Simulation summary

r2SCAN meta-GGA run on CuMnIrS4 (space group Imma) finished: principal component of the electric field gradient at the copper site = -0.29 ×10²¹ V/m², abs(C_Q) for Cu = 1.52 MHz, max. NQR freq. (Cu) = 0.776 MHz, principal component of the electric field gradient at the manganese site = 0.67 ×10²¹ V/m²
optB88-vdW run on HgPbSTe (space group R3m) finished: volume per atom = 36 Å^3/atom
r2SCAN meta-GGA run on Ru₂WTa₃ (space group Imma) finished: L* value = 81, CIELAB a* (+ red, − green) = 0.00, CIELAB b* = 0.00, CIELAB chroma C* = 1
r2SCAN+rVV10 with HSE06 band edges run on TiTe₂/MoS₂ monolayer (remark: this method failed a lab check: a barrier's change between two contacts, against spectra) finished: Schottky barrier Φ_n = 0.812 eV, Schottky barrier Φ_p = 1.27 eV
r2SCAN+rVV10 run on SrAg₂TlCl₈ (space group P2/m) finished: size of the spin moment per silver atom with spin-orbit interaction included = 0.19 μB
r2SCANh run on WMgO₄ (space group C2/m) finished: calculated minimum direct band gap = 5.22 eV, calculated band gap with SOC = 5.02 eV, density = 6.01 g/cm3, formation energy ΔE_cp relative to the most competing phases = 25 meV per atom; vs experiment: WMgO4 (monoclinic, P2/c): density 6.8 g/cm³; WMgO4 (wolframite, P2/c): band gap 4.06 eV (direct, optical absorption)
HSE12s run on Ni2AgSn4 (space group R-3m), (0001) surface, 8.8 Å film (remark: doubtful: it includes the strain energy of another functional's geometry) finished: surface formation energy = 0.9 J m⁻²
r2SCAN meta-GGA run on AlInSr₂ (space group Amm2) finished: ε_2 at 0.5 eV excluding the intraband (Drude) term = 15, ε_2 at 0.75 eV excluding the intraband (Drude) term = 19, ε_2 at 1 eV excluding the intraband (Drude) term = 20, ε_2 at 1.25 eV excluding the intraband (Drude) term = 20, ε_2 at 1.5 eV excluding the intraband (Drude) term = 22, ε_2 at 2 eV excluding the intraband (Drude) term = 11